DFT results

With r²SCAN+rVV10, we obtain for rhombohedral Mn2Ba3O8 (No. 166) a conventional cell volume (hexagonal axes) of 596.3 Å³, a number of formula units Z of 3 and a volume per atom of 15.29 Å³.

Calculations on monoclinic MoCd8Hg3Te8Se4 (No. 8) with r²SCAN+rVV10 yield a conventional cell volume of 1549 Å³ and a number of atoms in the cell of 48.